Computed values

Ba(AsF₆)₂ (space group P1, triclinic) by r²SCAN+rVV10 and r²SCAN (remark: signs depend on the cell's orientation) -> piezoelectric modulus e31 -0.02 C/m², piezoelectric modulus e32 0.01 C/m², piezoelectric modulus e33 -0.03 C/m², piezoelectric modulus e34 0.00 C/m², piezoelectric modulus e35 0.03 C/m², piezoelectric modulus e36 0.00 C/m²
CsPO₂N₂H₄ (space group P4₃2₁2, tetragonal) by r²SCAN (remark: signs depend on the cell's orientation) -> piezoelectric modulus e14 -0.03 C/m²
Ag₂CdSiTe₂Se₂ (space group C2, monoclinic) by r²SCAN+rVV10 and r²SCAN (remark: signs depend on the cell's orientation) -> piezoelectric modulus e34 -0.06 C/m², piezoelectric modulus e36 -0.13 C/m²
CdBeTe2 (space group Cm) by r²SCAN+rVV10 and r²SCAN (remark: signs depend on the cell's orientation) -> piezoelectric modulus e31 -0.03 C/m², piezoelectric modulus e32 -0.03 C/m², piezoelectric modulus e33 0.00 C/m², piezoelectric modulus e35 -0.04 C/m²
Pr₃Si₂O₇Cl₃ (space group P2₁, monoclinic) by r²SCAN (remark: signs depend on the cell's orientation) -> piezoelectric modulus e14 -0.19 C/m², piezoelectric modulus e16 -0.11 C/m², piezoelectric modulus e21 -0.14 C/m², piezoelectric modulus e22 -0.65 C/m², piezoelectric modulus e23 -0.32 C/m², piezoelectric modulus e25 -0.21 C/m²
Ga4B6O15 (space group R3) by r²SCAN (remark: signs depend on the cell's orientation) -> piezoelectric modulus e11 0.00 C/m², piezoelectric modulus e14 0.02 C/m², piezoelectric modulus e15 -0.06 C/m², piezoelectric modulus e22 -0.18 C/m², piezoelectric modulus e31 -0.05 C/m², piezoelectric modulus e33 -0.01 C/m²